DFT results

Crystal	Symmetry	System	Method	Remark	Result
trigonal SrCa₂P₂	P3̄m1	Caᵢ	HSE06	further charges may be stable	(+/2+) defect level above the top of the valence band 2.07 eV; (+/2+) defect level below the bottom of the conduction band 0.25 eV; (0/+) defect level above the top of the valence band 2.26 eV; donor ionization energy (0/+) 0.06 eV
orthorhombic AlSiP₃	Pnma	S_P, Wyckoff position 4c at (0.11, 0.25, 0.09)	r2SCAN with HSE06 band edges	-	(0/+) defect level above the top of the valence band 0.86 eV; donor ionization energy (0/+) 0.01 eV
trigonal BaMg₂P₂	P3̄m1	V_P	DD-RSH-CAM	further charges may be stable	(2+/3+) defect level above the top of the valence band 0.26 eV; (2+/3+) defect level below the bottom of the conduction band 1.73 eV; (+/2+) defect level above the top of the valence band 0.74 eV; (+/2+) defect level below the bottom of the conduction band 1.24 eV; (0/+) defect level above the top of the valence band 1.96 eV; donor ionization energy (0/+) 0.03 eV
monoclinic Zn₂Sn₂AsP₃	C2	C_P, crystallographic site 2b, atomic coordinates (0, 0.78, 0.5)	HSE06	-	acceptor ionization energy (-/0) 0.02 eV; (-/0) defect level below the bottom of the conduction band 1.37 eV
orthorhombic barium dititanate (BaTi₂O₅)	Pnma	Oᵢ	HSE06	-	(+/2+) defect level above the top of the valence band 0.96 eV; (+/2+) defect level below the bottom of the conduction band 3.57 eV; (0/+) defect level above the top of the valence band 1.16 eV; donor ionization energy (0/+) 3.37 eV; (2-/0) defect level above the top of the valence band 3.19 eV; (2-/0) defect level below the bottom of the conduction band 1.34 eV
ferroelectric orthorhombic hafnium oxide	-	nearest-neighbor Mg_Hf–Si_Hf pair	r2SCAN	the host may rearrange around Mg_Hf–Si_Hf(0)	(2-/0) defect level above the top of the valence band 0.92 eV
rhombohedral Li₇NbO₆	R3	W_Nb	DD-RSH-CAM	The perfect crystal gains by a distortion that a defect or a carrier set off in another calculation, so it is probably unstable at 0 K, and these numbers are for the undistorted form	(0/+) defect level above the top of the valence band 4.58 eV; donor ionization energy (0/+) 2.69 eV; acceptor ionization energy (-/0) 5.58 eV; (-/0) defect level below the bottom of the conduction band 1.69 eV
triclinic tin(IV) iodate (Sn(IO₃)₄)	P1̄	Cl_O, site multiplicity 2, Wyckoff letter i, coordinates 0.27, 0.14, 0.55	r2SCAN+rVV10 with HSE06 band edges	-	(-/+) defect level above the top of the valence band 2.57 eV; (-/+) defect level below the bottom of the conduction band 1.64 eV
orthorhombic La₃AlO₆	Cmc2₁	Fe_Al	r2SCAN with HSE06 band edges	further charges may be stable; Its formation energy is below zero at every Fermi level, so either the crystal takes up this defect in bulk, or a competing phase that would limit it isn't listed	acceptor ionization energy (-/0) 3.93 eV; (-/0) defect level below the bottom of the conduction band 1.87 eV; (2-/-) defect level above the top of the valence band 4.69 eV; (2-/-) defect level below the bottom of the conduction band 1.11 eV; (3-/2-) defect level above the top of the valence band 5.68 eV; (3-/2-) defect level below the bottom of the conduction band 0.12 eV
c-indium oxide	-	nearest-neighbor C_O–Hf_In pair	HSE06	at or just beyond a band edge in HSE06	acceptor ionization energy (-/0) 2.81 eV; (-/0) defect level below the bottom of the conduction band -0.21 eV
Dy2ZnS4	Pnma	S vacancy, site 8d at 0.17 0.52 0.25	HSE06	further charges may be stable; 4f levels left out	(0/2+) defect level above the top of the valence band 2.10 eV; (0/2+) defect level below the bottom of the conduction band 1.22 eV
trigonal SrMgZnF₆	P3̄1c	V_F	r2SCAN with HSE06 band edges	further charges may be stable	(-/+) defect level above the top of the valence band 5.83 eV; (-/+) defect level below the bottom of the conduction band 2.03 eV
wurtsalt ZnZrN₂	-	Zrᵢ	HSE06	-	(3+/4+) defect level above the top of the valence band 2.10 eV; (3+/4+) defect level below the bottom of the conduction band 1.11 eV
α-quartz SiO2	P3221	Mg on Si's site next to interstitial Cu	PBE0	Mg_Si–Cu_i(+1) can rearrange into a lower defect; Mg_Si–Cu_i(0) can rearrange into a lower defect; Mg_Si–Cu_i can rearrange into a lower defect	(0/+) defect level above the top of the valence band 1.56 eV
monoclinic bismuth diselenide (BiSe₂)	C2/m	P_Se, site multiplicity 4, Wyckoff letter i, coordinates 0.39, 0, 0.93	r2SCAN+rVV10 with HSE06 band edges	-	(-/3+) defect level above the top of the valence band 0.38 eV; (-/3+) defect level below the bottom of the conduction band 0.65 eV
rhombohedral Sr₆YAl(BO₃)₆	R3̄	V_O, 18f lattice site located at 0.01, 0.26, 0.2	r2SCAN with HSE06 band edges	-	(0/2+) defect level above the top of the valence band 3.77 eV; (0/2+) defect level below the bottom of the conduction band 3.05 eV; acceptor ionization energy (-/0) 5.97 eV; (-/0) defect level below the bottom of the conduction band 0.85 eV; (2-/-) defect level above the top of the valence band 6.35 eV; (2-/-) defect level below the bottom of the conduction band 0.47 eV
monoclinic BaZn₂(AsO₄)₂	P2₁/c	Ba_Zn, Wyckoff 4e, x = 0.43, y = 0.08, z = 0.72	r2SCAN with HSE06 band edges	further charges may be stable	(0/+) defect level above the top of the valence band 1.18 eV; donor ionization energy (0/+) 4.02 eV
aluminum nitride (AlN)	-	nearest-neighbor C_N–Zn_Al pair	PBE0	C_N–Zn_Al(+3) has rearranged away from the named sites	(0/3+) defect level above the top of the valence band 1.45 eV
monoclinic K₂AgAs₃Se₆	P2₁/c	As_Ag	DD-RSH-CAM	further charges may be stable	(0/2+) defect level above the top of the valence band 1.05 eV; (0/2+) defect level below the bottom of the conduction band 1.51 eV
tetragonal CuMg₂AlSe₄	I4̄2m	Mg_Al	HSE06	further charges may be stable	acceptor ionization energy (-/0) 0.45 eV; (-/0) defect level below the bottom of the conduction band 2.27 eV
orthorhombic NaW₂O₅(AsO₄)	P2₁2₁2₁	As_W, Wyckoff position 4a (0.11, 0.11, 0.65)	r2SCAN with HSE06 band edges	further charges may be stable	(0/2+) defect level above the top of the valence band 1.12 eV; (0/2+) defect level below the bottom of the conduction band 2.10 eV; acceptor ionization energy (-/0) 1.72 eV; (-/0) defect level below the bottom of the conduction band 1.50 eV
Pb6B10O21	P-1	interstitial H	DD-RSH-CAM	-	(-/+) defect level above the top of the valence band 3.86 eV; (-/+) defect level below the bottom of the conduction band 1.66 eV
rhombohedral tricalcium tungstate (Ca₃WO₆)	R3̄	Hᵢ	HSE06	-	(0/+) defect level above the top of the valence band 4.11 eV; donor ionization energy (0/+) 0.77 eV; acceptor ionization energy (-/0) 4.39 eV; (-/0) defect level below the bottom of the conduction band 0.48 eV
Ag2Ti4O9	C2/m	Ag vacancy, site 4i at 0.02 0 0.38	r2SCAN with HSE06 band edges	further charges may be stable	acceptor ionization energy (-/0) 0.76 eV; (-/0) defect level below the bottom of the conduction band 2.42 eV
LiNbO3-type ZnGeO3	R3c	N on O's site	r2SCAN with HSE06 band edges	-	acceptor ionization energy (-/0) 2.24 eV; (-/0) defect level below the bottom of the conduction band 1.44 eV
ilmenite TiSnO₃	-	Hᵢ	HSE06	-	(0/+) defect level above the top of the valence band 1.28 eV; donor ionization energy (0/+) 0.61 eV; acceptor ionization energy (-/0) 1.70 eV; (-/0) defect level below the bottom of the conduction band 0.19 eV
non-crystalline lanthanum-silicon-oxygen (18.2 at.% La, 18.2 at.% Si and 63.6 at.% O)	-	P_Si, mean across sites	HSE06	this method failed its lab check; a learned potential made the glass; the carrier often lies away from the defect	(0/+) defect level above the top of the valence band 4.98 eV; donor ionization energy (0/+) 0.86 eV; acceptor ionization energy (-/0) 3.85 eV; (-/0) defect level below the bottom of the conduction band 1.98 eV
Ba(ClO3)2·H2O	C2/c	F on O's site, site 4e at 0 0.8 0.25	DD-RSH-CAM	further charges may be stable	(0/+) defect level above the top of the valence band 4.92 eV; donor ionization energy (0/+) 5.07 eV; acceptor ionization energy (-/0) 5.37 eV; (-/0) defect level below the bottom of the conduction band 4.62 eV
tetragonal Ag₂ZnSiTe₄	I4̄	P_Si	HSE06	-	(0/+) defect level above the top of the valence band 0.71 eV; donor ionization energy (0/+) 0.85 eV; acceptor ionization energy (-/0) 1.12 eV; (-/0) defect level below the bottom of the conduction band 0.44 eV
cubic ordered Ga₀.₂₅Al₀.₇₅N	P4̄3m	V_Al	r2SCAN with HSE06 band edges	-	(3-/2-) defect level above the top of the valence band 3.51 eV; (3-/2-) defect level below the bottom of the conduction band 1.12 eV
rhombohedral Ba₂Zr₇O₁₆	R3̄	Zr_Ba	HSE06	further charges may be stable	(+/2+) defect level above the top of the valence band 4.67 eV; (+/2+) defect level below the bottom of the conduction band 0.75 eV
zircon-type ScAsO4	I41/amd	interstitial O	HSE06	-	(2-/0) defect level above the top of the valence band 2.98 eV; (2-/0) defect level below the bottom of the conduction band 3.02 eV